Computed values

Pd2SiTm (Pnma, No. 62) | r²SCAN | field gradient Vzz (Pd) -6.02 ×10²¹ V/m² | field gradient's asymmetry (Pd) 0.62 | quadrupole coupling size (Pd) 96.0 MHz | highest NQR line (Pd) 27.1 MHz | field gradient Vzz (Si) 1.91 ×10²¹ V/m² | field gradient's asymmetry (Si) 0.61
BaSr2BiO6 (P21/c) | r²SCAN | field gradient Vzz (Ba) -14.8 ×10²¹ V/m² | field gradient's asymmetry (Ba) 0.52 | quadrupole coupling size (Ba) 84.5 MHz | highest NQR line (Ba) 44.1 MHz | field gradient Vzz (Sr) -6.44 ×10²¹ V/m² | field gradient's asymmetry (Sr) 0.94
Mg4IrCu (I422) | r²SCAN | field gradient Vzz (Mg) -3.35 ×10²¹ V/m² | field gradient's asymmetry (Mg) 0.31 | quadrupole coupling size (Mg) 16.1 MHz | highest NQR line (Mg) 4.74 MHz | field gradient Vzz (Cu) -11.1 ×10²¹ V/m² | field gradient's asymmetry (Cu) 0.00
CuH3O7STb (Pnma, No. 62) | r2SCAN+U | field gradient Vzz (Cu) -14.2 ×10²¹ V/m² | field gradient's asymmetry (Cu) 0.05 | quadrupole coupling size (Cu) 75.4 MHz | highest NQR line (Cu) 37.7 MHz | field gradient Vzz (S) -0.74 ×10²¹ V/m² | field gradient's asymmetry (S) 0.00
Na2PtCl2F4 (C2/m) | r²SCAN | field gradient Vzz (Na) 0.57 ×10²¹ V/m² | field gradient's asymmetry (Na) 0.35 | quadrupole coupling size (Na) 1.44 MHz | highest NQR line (Na) 0.737 MHz | field gradient Vzz (Cl) 26.1 ×10²¹ V/m² | field gradient's asymmetry (Cl) 0.07
C10H16CoN2O4S4 (P21/c) | r2SCAN+rVV10 | field gradient Vzz (N) -6.91 ×10²¹ V/m² | field gradient's asymmetry (N) 0.86 | quadrupole coupling size (N) 3.42 MHz | highest NQR line (N) 3.30 MHz | field gradient Vzz (Co) -14.5 ×10²¹ V/m² | field gradient's asymmetry (Co) 0.65
Fe3Ni3Pd2 (Pmmm) | r²SCAN | field gradient Vzz (Pd) 0.12 ×10²¹ V/m² | field gradient's asymmetry (Pd) 0.82 | quadrupole coupling size (Pd) 1.93 MHz | highest NQR line (Pd) 0.525 MHz
CoCuHf2Sn2 (P3m1, No. 156) | r²SCAN | field gradient Vzz (Co) 0.01 ×10²¹ V/m² | field gradient Vzz (Cu) 0.65 ×10²¹ V/m² | field gradient's asymmetry (Cu) 0.00 | quadrupole coupling size (Cu) 3.46 MHz | highest NQR line (Cu) 1.73 MHz
Ba6Cl3P2Rh (C2/m, No. 12) | r2SCAN+rVV10 | field gradient Vzz (Rh) 0.22 ×10²¹ V/m² | field gradient's asymmetry (Rh) 0.81 | field gradient Vzz (P) 1.62 ×10²¹ V/m² | field gradient's asymmetry (P) 0.01
InLa6Te5 (C2/m, No. 12) | r2SCAN+rVV10 | field gradient Vzz (In) 0.71 ×10²¹ V/m² | field gradient's asymmetry (In) 0.10 | quadrupole coupling size (In) 13.3 MHz | highest NQR line (In) 2.22 MHz
Li2Se4Tl2U (C2/m, No. 12) | r2SCAN+rVV10 | field gradient Vzz (Li) 0.034 ×10²¹ V/m² | field gradient's asymmetry (Li) 0.66 | quadrupole coupling size (Li) 0.033 MHz | highest NQR line (Li) 0.018 MHz | field gradient Vzz (Tl) 5.21 ×10²¹ V/m² | field gradient's asymmetry (Tl) 0.94
HfTi6In5 (Immm) | r²SCAN | field gradient Vzz (Hf) -19.4 ×10²¹ V/m² | field gradient's asymmetry (Hf) 0.57 | quadrupole coupling size (Hf) 1584 MHz | highest NQR line (Hf) 328 MHz